Calculated properties

r2SCAN+rVV10 run on I4/mmm ZrH2(101) on Pm-3m ScRh3(100) finished: ideal work of separation (W_sep) = 4.12 J/m2, shortest interfacial contact distance = 1.75 Å, work function of ZrH2 minus that of ScRh3 = -1.18 eV
r2SCAN+rVV10 run on CuZn(110) on Nb2O5(111) (B-type pentoxide structure) (remark: this method failed a lab check: a work of adhesion's change between two substrates) finished: separation work = 0.60 J/m2, W_ad (capped at 2γ_metal) = 0.60 J/m2, Young's contact angle = 129 °
r2SCAN+rVV10 run on tetragonal HfO2(001) grown on wolframite InNbO4(010) finished: ideal work of separation (W_sep) = 2.03 J/m2, shortest interfacial contact distance = 2.24 Å, interface dipole = 1.10 eV
r2SCAN+rVV10 run on orthorhombic TiSi(110) grown on tetragonal CdZnTe2(112) [zincblende (110)] (remark: this method failed a lab check: work of separation) finished: ideal work of separation (W_sep) = 0.91 J/m2
r2SCAN+rVV10 run on Fd-3m ScNi2(110) on Fm-3m AgCl(110) (remark: this method failed a lab check: work of separation) finished: ideal work of separation (W_sep) = 2.29 J/m2
r2SCAN+rVV10 run on hexagonal ZnO(11-20) grown on tetragonal BaO2(001) finished: ideal work of separation (W_sep) = 1.29 J/m2, shortest interfacial contact distance = 2.10 Å, interface dipole = 1.77 eV
r2SCAN+rVV10 run on P4/nmm PrOBr(001) on Fd-3m Ge(100), fit 3 finished: ideal work of separation (W_sep) = 0.298 J/m2, shortest interfacial contact distance = 2.86 Å, interface dipole = -0.0914 eV
r2SCAN+rVV10 run on Fm-3m Au(100) on Fm-3m NdSb(100) finished: ideal work of separation (W_sep) = 1.82 J/m2, shortest interfacial contact distance = 2.82 Å, work function of Au minus that of NdSb = 1.16 eV
r2SCAN+rVV10 run on Ti-terminated Ti2SC(0001) with a RuAl(110) overlayer finished: separation work = 4.65 J/m2, W_ad (capped at 2γ_metal) = 4.65 J/m2, Young's contact angle = 44.0 °, metal–substrate distance = 2.29 Å
r2SCAN+rVV10 run on Pd(111) on Mo-ended Mo2B(001) (CuAl2 structure) finished: separation work = 5.27 J/m2, W_ad (capped at 2γ_metal) = 3.78 J/m2, Young's contact angle = 0 °, metal–substrate distance = 2.18 Å
r2SCAN+rVV10 run on P21/m ZrTe3(10-1) on Cmce P(010) (remark: this method failed a lab check: work of separation) finished: ideal work of separation (W_sep) = 0.36 J/m2
r2SCAN+rVV10 run on P63/mmc Hf(10-11) on Fm-3m Au(110), fit 4 finished: ideal work of separation (W_sep) = 4.20 J/m2, shortest interfacial contact distance = 2.67 Å, work function of Hf minus that of Au = -1.16 eV
r2SCAN+rVV10 run on cubic TaC(100) grown on hexagonal VB2(10-11) finished: ideal work of separation (W_sep) = 2.02 J/m2, shortest interfacial contact distance = 1.61 Å, work function of TaC minus that of VB2 = -1.16 eV
r2SCAN+rVV10 run on cubic BAs(110) grown on cubic Ag2O(110) finished: ideal work of separation (W_sep) = 1.95 J/m2, shortest interfacial contact distance = 1.39 Å, interface dipole = 1.00 eV
r2SCAN+rVV10 run on Ta2C(0001) with a CuAu(101) overlayer finished: separation work = 4.19 J/m2, W_ad (capped at 2γ_metal) = 2.81 J/m2, Young's contact angle = 0 °, metal–substrate distance = 2.20 Å
r2SCAN+rVV10 run on I4/mmm K2HgO2(001) on Fd-3m Ge(110), fit 2 finished: ideal work of separation (W_sep) = 0.237 J/m2, shortest interfacial contact distance = 3.34 Å, interface dipole = -1.72 eV
r2SCAN+rVV10 run on hexagonal YCuO2(10-10) grown on hexagonal InN(10-10) finished: ideal work of separation (W_sep) = 1.33 J/m2, shortest interfacial contact distance = 2.40 Å, interface dipole = 0.13 eV
r2SCAN+rVV10 run on Pnnm RuP2(010) on P63mc GaN(11-20) finished: ideal work of separation (W_sep) = 2.08 J/m2, shortest interfacial contact distance = 1.65 Å, interface dipole = 0.45 eV
r2SCAN+rVV10 run on orthorhombic YAlO3(001) grown on cubic La2Hf2O7(110) finished: ideal work of separation (W_sep) = 1.14 J/m2, shortest interfacial contact distance = 1.90 Å, interface dipole = 0.636 eV
r2SCAN+rVV10 run on rock-salt MgO(100) grown on PbFCl-type LaSF(001) finished: ideal work of separation (W_sep) = 0.373 J/m2, shortest interfacial contact distance = 2.93 Å, interface dipole = -0.0758 eV
r2SCAN+rVV10 run on P-31m SrSb2O6(10-12) on Fm-3m AgCl(100) finished: ideal work of separation (W_sep) = 0.75 J/m2, shortest interfacial contact distance = 2.29 Å, interface dipole = 0.28 eV
r2SCAN+rVV10 run on CsCl-type SmRh(110) grown on cubic ZnFe2O4(110) (remark: this method failed a lab check: work of separation) finished: ideal work of separation (W_sep) = 2.75 J/m2
r2SCAN+rVV10 run on monoclinic NbAs2(001) grown on hexagonal MoS2(0001) (remark: this method failed a lab check: work of separation) finished: ideal work of separation (W_sep) = 1.06 J/m2
r2SCAN+rVV10 run on chalcopyrite AgAlTe2(110) grown on chalcopyrite CuInTe2(110) finished: ideal work of adhesion = 0.88 J/m2, shortest interfacial contact distance = 2.60 Å, interface dipole = 0.08 eV
r2SCAN+rVV10 run on monoclinic Ta6S(001) grown on fcc Cu(110) finished: ideal work of separation (W_sep) = 4.44 J/m2, shortest interfacial contact distance = 2.51 Å, work function of Ta6S minus that of Cu = -0.828 eV
r2SCAN+rVV10 run on I41/amd Zr9S2(101) on P-3m1 CaMg2As2(0001) (remark: this method failed a lab check: work of separation) finished: ideal work of separation (W_sep) = 1.84 J/m2
r2SCAN+rVV10 run on F-43m AlSb(111)B on F-43m InP(111)A, fit 3 finished: ideal work of adhesion = 2.34 J/m2, shortest interfacial contact distance = 2.39 Å, interface dipole = 0.50 eV
r2SCAN+rVV10 run on Y2Si2O7(110) with a TiN(001) overlayer (remark: this method failed a lab check: a work of adhesion's change between two substrates) finished: separation work = 1.15 J/m2, W_ad (capped at 2γ_metal) = 1.15 J/m2, Young's contact angle = 111 °
r2SCAN+rVV10 run on rhombohedral BaTiO3(11-20) grown on cubic ZnGa2O4(110) finished: ideal work of separation (W_sep) = 2.48 J/m2, shortest interfacial contact distance = 1.88 Å, interface dipole = -1.26 eV
r2SCAN+rVV10 run on Ti-terminated CaTiO3(010) with a Pb(111) overlayer (remark: this method failed a lab check: a work of adhesion's change between two substrates) finished: separation work = 0.550 J/m2, W_ad (capped at 2γ_metal) = 0.551 J/m2, Young's contact angle = 79.4 °
r2SCAN+rVV10 run on orthorhombic Au2O3(010) grown on monoclinic In6S7(101) finished: ideal work of separation (W_sep) = 1.96 J/m2, shortest interfacial contact distance = 2.06 Å, interface dipole = 0.70 eV
r2SCAN+rVV10 run on tetragonal W2B(101) grown on zinc-blende AlSb(110) (remark: this method failed a lab check: work of separation) finished: ideal work of separation (W_sep) = 2.74 J/m2